First-principles data

- RuCaO4 in P-1, No. 2: DFT (r2SCAN) isochoric heat capacity (50 K) 18.0 J/(mol K), isochoric heat capacity (100 K) 52.2 J/(mol K), isochoric heat capacity (200 K) 93.6 J/(mol K), isochoric heat capacity (298 K) 114.6 J/(mol K), isochoric heat capacity (600 K) 138.0 J/(mol K), isochoric heat capacity (1000 K) 145.2 J/(mol K)
- Mo3Y2O12 in Pba2, No. 32: DFT (r2SCAN) vibrational entropy (50 K) 36 J/(mol K), vibrational entropy (100 K) 112 J/(mol K), vibrational entropy (200 K) 262 J/(mol K), vibrational entropy (298 K) 377 J/(mol K), vibrational entropy (600 K) 626 J/(mol K), vibrational entropy (1000 K) 830 J/(mol K)
- a-HfO2–SrO–ZrO2 (70 mol% HfO2, 19 mol% SrO, 11 mol% ZrO2): r2SCAN+rVV10 (remark: a learned potential made the glass) vibrational entropy at 300 K 2.61 k_B per atom, zero-point energy 64.0 meV/atom
- Ga6NiFe in Pmn21, No. 31: PBEsol+DMFT electronic heat capacity coefficient γ 5.336 mJ/(mol K²)
- Sc4Co6InGa in P-3m1: PBEsol+DMFT electronic heat capacity coefficient γ 50.48 mJ/(mol K²)
- Y3MgC in Pm-3m, No. 221: DFT (PBEsol) lowest optical phonon at the zone centre (negative if imaginary) 103.8 cm⁻¹, mean linear thermal expansion coefficient at 300 K 8.047 10⁻⁶/K, mean Grüneisen parameter at 300 K 1.007, heat capacity at constant pressure at 300 K 120.20 J/(mol K), entropy at 298.15 K 167.30 J/(mol K)
- Sr2MnGaSe5 in Cmc21: r2SCAN+rVV10 energy above hull 61 meV/atom, cohesive energy 4.09 eV/atom, states at Fermi level 0.37 per eV per atom, unenhanced Sommerfeld coefficient 7.92 mJ/(mol K²), density 5.14 g/cm³
- A15 Nb3Si in Pm-3n, No. 223: r2SCAN with the coupling to phonons Sommerfeld coefficient γ in r2SCAN, with any correction for spin-orbit coupling 29.39 mJ/(mol K²); vs experiment: Sommerfeld coefficient 24 mJ/(mol K²) (A15)
- AlGaCs2Te4 in I-42m, No. 121: first-order quasi-harmonic phonons in HSE06 (with r2SCAN's k-mesh correction) mean linear thermal expansion at 300 K by HSE06 31.2 10⁻⁶/K, mean Grüneisen parameter at 300 K by HSE06 1.37, thermal pressure coefficient at 300 K by HSE06 1.42 MPa/K, Reuss bulk modulus at 300 K by HSE06 13.5 GPa, heat capacity at constant pressure at 300 K by HSE06 200.0 J/(mol K), volume at 300 K with vibrations by HSE06 39.38 Å³ per atom
- Ca3Gd2Sb3O14 in C2/m: DFT (r2SCAN) energy above hull 41 meV/atom, cohesive energy 5.39 eV/atom, states at Fermi level 0.32 per eV per atom, unenhanced Sommerfeld coefficient 16.7 mJ/(mol K²), density 5.87 g/cm³, formation energy with spin-orbit coupling -2.584 eV/atom
- ZrHf4Co in P4/mmm, -1.2% uniaxial strain along [001]: PBEsol+DMFT electronic heat capacity coefficient γ 16.194 mJ/(mol K²)
- In2Ag2SiS6 in Cc, No. 9: DFT (r2SCAN) vibrational entropy (50 K) 68 J/(mol K), vibrational entropy (100 K) 152 J/(mol K), vibrational entropy (200 K) 284 J/(mol K), vibrational entropy (298 K) 377 J/(mol K), vibrational entropy (600 K) 558 J/(mol K), vibrational entropy (1000 K) 695 J/(mol K)
- GaCuPdSc in F-43m, No. 216: DFT (r2SCAN) energy above hull 53 meV/atom, cohesive energy 4.33 eV/atom, states at Fermi level 0.48 per eV per atom, unenhanced Sommerfeld coefficient 4.56 mJ/(mol K²), density 7.73 g/cm³
- PtLa7Br12 in R-3, No. 148: r2SCAN+rVV10 energy above hull 44 meV/atom, cohesive energy 4.64 eV/atom, states at Fermi level 0.24 per eV per atom, unenhanced Sommerfeld coefficient 11.2 mJ/(mol K²), density 5.06 g/cm³, formation energy with spin-orbit coupling -1.967 eV/atom
- RuCoF6 in R-3, No. 148: r2SCAN+U isochoric heat capacity (50 K) 29.6 J/(mol K), isochoric heat capacity (100 K) 78.4 J/(mol K), isochoric heat capacity (200 K) 137.6 J/(mol K), isochoric heat capacity (298 K) 164.8 J/(mol K), isochoric heat capacity (600 K) 189.6 J/(mol K), isochoric heat capacity (1000 K) 196.0 J/(mol K)
- InCoLa3 in P1, No. 1: DFT (r2SCAN) energy above hull 63 meV/atom, cohesive energy 4.06 eV/atom, states at Fermi level 0.81 per eV per atom, unenhanced Sommerfeld coefficient 9.60 mJ/(mol K²), density 6.79 g/cm³
- NiCoV2Si2 in R-3m, No. 166: PBEsol+DMFT electronic heat capacity coefficient γ 57.162 mJ/(mol K²)
- Au2Cr3V3 in R32, No. 155, superlattice period 1 + 1: PBEsol+DMFT electronic heat capacity coefficient γ 48.216 mJ/(mol K²)
- Zn4Au3CuLa2 in P-4m2, No. 115: DFT (r2SCAN) energy above hull 44 meV/atom, cohesive energy 3.31 eV/atom, states at Fermi level 0.74 per eV per atom, unenhanced Sommerfeld coefficient 17.5 mJ/(mol K²), density 9.85 g/cm³, formation energy with spin-orbit coupling -0.543 eV/atom
- CaGa2As2 in R-3m: DFT (r2SCAN) vibrational entropy (50 K) 17.0 J/(mol K), vibrational entropy (100 K) 57.5 J/(mol K), vibrational entropy (200 K) 125.0 J/(mol K), vibrational entropy (298 K) 170.5 J/(mol K), vibrational entropy (600 K) 255.0 J/(mol K), vibrational entropy (1000 K) 318.5 J/(mol K)
- Ir2Co3Si5 in C2/m, No. 12: PBEsol+DMFT electronic heat capacity coefficient γ 16.26 mJ/(mol K²)
- Sr3Ni4Zn4 in I-43m: DFT (r2SCAN) energy above hull 5 meV/atom, cohesive energy 2.92 eV/atom, states at Fermi level 0.79 per eV per atom, unenhanced Sommerfeld coefficient 20.5 mJ/(mol K²), density 5.92 g/cm³
- PdCoLa4N4 in Cmmm, No. 65: PBEsol+DMFT electronic heat capacity coefficient γ 100.0 mJ/(mol K²)
- Ba4S in Pm-3m: r2SCAN+rVV10 energy above hull 105 meV/atom, cohesive energy 3.27 eV/atom, states at Fermi level 1.04 per eV per atom, unenhanced Sommerfeld coefficient 12.25 mJ/(mol K²), density 3.75 g/cm³
- Mg3Ga in Pm-3m: r2SCAN, harmonic, at constant volume harmonic heat capacity at 298 K by r2SCAN 93.6 J/(mol K)
- BaPd2GeSb in P4/nmm: DFT (r2SCAN) energy above hull 30 meV/atom, cohesive energy 4.11 eV/atom, states at Fermi level 0.53 per eV per atom, unenhanced Sommerfeld coefficient 6.20 mJ/(mol K²), density 7.93 g/cm³, formation energy with spin-orbit coupling -0.773 eV/atom
- NbSe3 in P21/m, No. 11: r2SCAN+rVV10 vibrational entropy (50 K) 12.0 J/(mol K), vibrational entropy (100 K) 42.8 J/(mol K), vibrational entropy (200 K) 95.6 J/(mol K), vibrational entropy (298 K) 132.0 J/(mol K), vibrational entropy (600 K) 199.2 J/(mol K), vibrational entropy (1000 K) 249.6 J/(mol K)
- Ni3Sn4 with Fe on 3 of 9 Ni sites: DFT (r2SCAN) volume change on forming from the elements -10.8 %, heat of formation -0.141 eV/atom, energy above competing phases 0.023 eV/atom
- Pt12Mn3Ti in P4/mmm, No. 123: DFT (r2SCAN) energy above hull 3 meV/atom, cohesive energy 5.79 eV/atom, states at Fermi level 0.72 per eV per atom, unenhanced Sommerfeld coefficient 27.2 mJ/(mol K²), density 17.7 g/cm³, formation energy with spin-orbit coupling -0.607 eV/atom
- Np2KI6 in P-31m, No. 162: r2SCAN+rVV10 cohesive energy 3.52 eV/atom, states at Fermi level 0.63 per eV per atom, unenhanced Sommerfeld coefficient 13.41 mJ/(mol K²), density 5.15 g/cm³, formation energy with spin-orbit coupling -1.277 eV/atom
- Mg4SiGe in R-3m, No. 166: DFT (PBEsol) lowest optical phonon at the zone centre (negative if imaginary) 100.5 cm⁻¹, mean linear thermal expansion coefficient at 300 K 14.77 10⁻⁶/K, thermal expansion coefficient across the c axis at 300 K 14.93 10⁻⁶/K, thermal expansion coefficient along the c axis at 300 K 14.46 10⁻⁶/K, mean Grüneisen parameter at 300 K 1.367, heat capacity at constant pressure at 300 K 139.38 J/(mol K)
- Ti3HfCN3 in Pm-3m, No. 221: DFT (r2SCAN) energy above hull 39 meV/atom, cohesive energy 7.01 eV/atom, states at Fermi level 0.36 per eV per atom, unenhanced Sommerfeld coefficient 6.80 mJ/(mol K²), density 7.62 g/cm³, formation energy with spin-orbit coupling -1.706 eV/atom